First-principles data

r²SCAN+rVV10 run on La4RhIrTe2 (P2/m) finished: stiffness coefficient c44 = 32.0 GPa, stiffness coefficient c55 = 31.4 GPa, stiffness coefficient c66 = 30.1 GPa, stiffness coefficient c15 = -10.6 GPa, stiffness coefficient c25 = 9.7 GPa, stiffness coefficient c35 = -0.1 GPa
r²SCAN run on Ca3Ga2Sn2 (Immm) finished: stiffness coefficient c44 = 16.7 GPa, stiffness coefficient c55 = 33.2 GPa, stiffness coefficient c66 = 33.3 GPa
r²SCAN run on Ta3Be2 (P4/mbm) finished: stiffness coefficient c11 = 340 GPa, stiffness coefficient c12 = 88.7 GPa, stiffness coefficient c13 = 150 GPa, stiffness coefficient c33 = 298 GPa, stiffness coefficient c44 = 134 GPa, stiffness coefficient c66 = 128 GPa
r²SCAN run on Y5AlSi5 (Cmcm) finished: stiffness coefficient c11 = 153 GPa, stiffness coefficient c12 = 53.5 GPa, stiffness coefficient c13 = 65.5 GPa, stiffness coefficient c22 = 195 GPa, stiffness coefficient c23 = 30.9 GPa, stiffness coefficient c33 = 180 GPa
r²SCAN run on EuGe3 (P63/mmc) finished: stiffness coefficient c11 = 94.1 GPa, stiffness coefficient c12 = 32.4 GPa, stiffness coefficient c13 = 23.1 GPa, stiffness coefficient c33 = 102 GPa, stiffness coefficient c44 = 15.4 GPa
r²SCAN run on ordered YSe1.75S0.25 (P1) finished: stiffness coefficient c11 = 118 GPa, stiffness coefficient c12 = 55.7 GPa, stiffness coefficient c13 = 46.1 GPa, stiffness coefficient c22 = 124 GPa, stiffness coefficient c23 = 37.5 GPa, stiffness coefficient c33 = 158 GPa
r²SCAN run on SrAsO3 (P1) finished: stiffness coefficient c24 = -5.4 GPa, stiffness coefficient c25 = -2.4 GPa, stiffness coefficient c26 = 5.9 GPa, stiffness coefficient c34 = -12.4 GPa, stiffness coefficient c35 = 3.7 GPa, stiffness coefficient c36 = -3.0 GPa
r²SCAN run on Ca5Rh2Zn5 (C2/m) finished: stiffness coefficient c11 = 64.7 GPa, stiffness coefficient c12 = 33.9 GPa, stiffness coefficient c13 = 28.7 GPa, stiffness coefficient c22 = 67.1 GPa, stiffness coefficient c23 = 33.0 GPa, stiffness coefficient c33 = 62.3 GPa
r²SCAN run on Ca3Ni2Si4 (C2/m) finished: stiffness coefficient c46 = -8.2 GPa
r²SCAN+rVV10 run on C14H16CuN6S2 (Cmc21) finished: stiffness coefficient c44 = 6.5 GPa, stiffness coefficient c55 = 5.4 GPa, stiffness coefficient c66 = 0.3 GPa
r²SCAN run on Sr2Al2SiO7 (P2_1) finished: stiffness coefficient c44 = 72.8 GPa, stiffness coefficient c55 = 47.7 GPa, stiffness coefficient c66 = 46.7 GPa, stiffness coefficient c15 = -0.5 GPa, stiffness coefficient c25 = -1.7 GPa, stiffness coefficient c35 = 1.5 GPa
r²SCAN run on Hf4CoNiAs2 (Pm) finished: stiffness coefficient c44 = 119 GPa, stiffness coefficient c55 = 82.3 GPa, stiffness coefficient c66 = 107 GPa, stiffness coefficient c15 = -17.2 GPa, stiffness coefficient c25 = 3.2 GPa, stiffness coefficient c35 = -13.2 GPa
r²SCAN+rVV10 run on C10H8BiCl3N2 (P-1) finished: stiffness coefficient c45 = -1.5 GPa, stiffness coefficient c46 = -0.6 GPa, stiffness coefficient c56 = 1.1 GPa
r²SCAN run on Mg4PtCu2 (R-3m) finished: stiffness coefficient c11 = 121 GPa, stiffness coefficient c12 = 63.5 GPa, stiffness coefficient c13 = 40.2 GPa, stiffness coefficient c33 = 110 GPa, stiffness coefficient c44 = 38.2 GPa, stiffness coefficient c14 = -4.1 GPa
r²SCAN run on SrV2O6 (Pnma) finished: stiffness coefficient c11 = 144 GPa, stiffness coefficient c12 = 80.8 GPa, stiffness coefficient c13 = 54.2 GPa, stiffness coefficient c22 = 221 GPa, stiffness coefficient c23 = 46.8 GPa, stiffness coefficient c33 = 92.3 GPa
r²SCAN run on Zr2Pd2Zn3 (C2/m) finished: stiffness coefficient c11 = 200 GPa, stiffness coefficient c12 = 106 GPa, stiffness coefficient c13 = 100 GPa, stiffness coefficient c22 = 213 GPa, stiffness coefficient c23 = 100 GPa, stiffness coefficient c33 = 195 GPa
r²SCAN run on Sc2GeS (R-3m) finished: stiffness coefficient c11 = 139 GPa, stiffness coefficient c12 = 54.7 GPa, stiffness coefficient c13 = 57.3 GPa, stiffness coefficient c33 = 153 GPa, stiffness coefficient c44 = 71.7 GPa, stiffness coefficient c14 = 14.9 GPa
r²SCAN run on ScCo6Al5 (Cmmm) finished: stiffness coefficient c11 = 323 GPa, stiffness coefficient c12 = 49.0 GPa, stiffness coefficient c13 = 87.9 GPa, stiffness coefficient c22 = 326 GPa, stiffness coefficient c23 = 87.7 GPa, stiffness coefficient c33 = 313 GPa
r²SCAN+rVV10 run on ZnInGaSe3S (P1) finished: stiffness coefficient c11 = 60.5 GPa, stiffness coefficient c12 = 29.5 GPa, stiffness coefficient c13 = 36.2 GPa, stiffness coefficient c22 = 61.1 GPa, stiffness coefficient c23 = 36.3 GPa, stiffness coefficient c33 = 63.3 GPa
r²SCAN+rVV10 run on Y3Sb2Te (P-3m1) finished: stiffness coefficient c11 = 117 GPa, stiffness coefficient c12 = 33.0 GPa, stiffness coefficient c13 = 47.3 GPa, stiffness coefficient c33 = 99.9 GPa, stiffness coefficient c44 = 56.5 GPa, stiffness coefficient c14 = 21.1 GPa
r²SCAN+rVV10 run on RbCrP2Se3S4 (C2) finished: stiffness coefficient c11 = 72.0 GPa, stiffness coefficient c12 = 16.0 GPa, stiffness coefficient c13 = 11.1 GPa, stiffness coefficient c22 = 51.7 GPa, stiffness coefficient c23 = 8.9 GPa, stiffness coefficient c33 = 28.2 GPa
r²SCAN run on LaSbO (C2/m) (remark: elastically unstable) finished: stiffness coefficient c11 = 139 GPa, stiffness coefficient c12 = 16.0 GPa, stiffness coefficient c13 = 41.3 GPa, stiffness coefficient c22 = 139 GPa, stiffness coefficient c23 = 39.1 GPa, stiffness coefficient c33 = 122 GPa
r²SCAN run on Sr2Ir2Ga2B (C2/m) finished: stiffness coefficient c11 = 68.0 GPa, stiffness coefficient c12 = 45.5 GPa, stiffness coefficient c13 = 32.6 GPa, stiffness coefficient c22 = 137 GPa, stiffness coefficient c23 = 19.9 GPa, stiffness coefficient c33 = 113 GPa
r²SCAN run on BaInNbO5 (C2/c) (remark: elastically unstable) finished: stiffness coefficient c11 = 133 GPa, stiffness coefficient c12 = 69.2 GPa, stiffness coefficient c13 = 72.2 GPa, stiffness coefficient c22 = 187 GPa, stiffness coefficient c23 = 83.9 GPa, stiffness coefficient c33 = 212 GPa